DFT results

SnC [P63mc] by r2SCAN => cell volume 128.7 Å³, number of formula units Z 4, volume per atom 16.09 Å³
KCaMoCl6 (potassium calcium molybdenum chloride) [P-31c] by r2SCAN+U+rVV10 => cell volume (Z = 2) 518.9 Å³
InGa2AlAs4 (indium gallium aluminum arsenide) [P3m1] by PBEsol => cell volume (8 atoms) 192.1 Å³
CaSnN2 (calcium tin nitride) [R-3m] by r2SCAN+rVV10 => cell volume (hexagonal axes) 155.5 Å³, number of atoms in the cell 12
Na3BN2 [P4_2/mnm] by r2SCAN => cell volume 165.1 Å³, number of atoms in the cell 12, volume per atom 13.76 Å³
Ta2RuPtSn2 [P-4m2] by r2SCAN => cell volume (6 atoms) 119.1 Å³, volume per atom 19.85 Å³
In5Ga3P4Sb4 [Pm] by PBEsol => cell volume 442.3 Å³, number of atoms in the cell 16
Ta3Pt5Sb5 (tantalum platinum antimonide) [C2] by r2SCAN => cell volume (26 atoms) 597.2 Å³
AtIBr2 [Cmc2_1] by rVV10 => cell volume 628.4 Å³, number of formula units Z 4
GaAlAsSb [R3m] by PET-OMat-S (machine-learned potential) => cell volume (hexagonal axes, 12 atoms) 320.2 Å³, volume per atom 26.68 Å³
Y2OS2 [P4/nmm] by HSE06+D3(BJ) => cell volume (Z = 2) 197.6 Å³, volume per atom 19.76 Å³
NaMg4Sn2 [P42/mnm] by r2SCAN => cell volume (14 atoms) 362.6 Å³
RbMgBr3 (rubidium magnesium bromide) [P4/mbm] by r2SCAN+rVV10 => cell volume 294.6 Å³, number of formula units Z 2
PbFCl-type yttrium oxychloride by PET-OMat-S (machine-learned potential) => cell volume (6 atoms) 102.8 Å³
Ag2ReO4 (silver rhenium oxide) [P3m1] by r2SCAN => cell volume (Z = 2) 255.5 Å³
Ba2Al2O5 (barium aluminum oxide) [P4/mmm] by PBEsol => cell volume 119.9 Å³, number of atoms in the cell 9
Y-Rh compound YRh3 [R-3m] by PBE => cell volume (hexagonal axes, Z = 9) 628.6 Å³
W2GeSi3 [Aem2] by PBEsol => cell volume (24 atoms) 330.0 Å³, volume per atom 13.75 Å³
Sn2SiGe3 [P3m1] by LDA => cell volume 152.4 Å³, number of formula units Z 1
CoPd2F9 [C2] by r2SCAN+U => cell volume 300.2 Å³, number of atoms in the cell 24
CuIn5Se8 [P-42m] by LDA => cell volume 370.2 Å³, number of formula units Z 1, volume per atom 26.44 Å³
magnesium silicon arsenide [Pmc2_1] by r2SCAN => cell volume 187.8 Å³, number of formula units Z 2, volume per atom 23.48 Å³
Er-Zr-Ru compound ErZrRu2 [P4/mmm] by PBEsol => cell volume 70.20 Å³, number of atoms in the cell 4
Ca-La-Ni-Al compound Ca2LaNi4Al2 [C2/m] by r2SCAN => cell volume (18 atoms) 342.9 Å³, volume per atom 19.05 Å³
CsRbCd2As2 [P4mm] by r2SCAN => cell volume 185.9 Å³, number of formula units Z 1
Ga2SSe2 [Cm] by PET-MAD-S 1.6 (machine-learned potential) => cell volume 242.9 Å³, number of formula units Z 2
SrPtSb [P-6m2] by r2SCAN => cell volume (3 atoms) 81.03 Å³
rock-salt lanthanum arsenide [Fm-3m] by HSE06 => cell volume (Z = 4) 236.3 Å³, volume per atom 29.54 Å³
LaAlO3 [Imma] by PBEsol => cell volume 216.6 Å³, number of atoms in the cell 20, volume per atom 10.83 Å³
Hf2(CN2)N2 [P-3m1] by r2SCAN => cell volume (Z = 1) 86.03 Å³, volume per atom 12.29 Å³
LiBaAl3N4 (lithium barium aluminum nitride) [P-1] by r2SCAN => cell volume 434.9 Å³, number of atoms in the cell 36, volume per atom 12.08 Å³
KCdSb (potassium cadmium antimonide) [P4/nmm] by PET-MAD-S 1.6 (machine-learned potential) => cell volume 191.9 Å³, number of formula units Z 2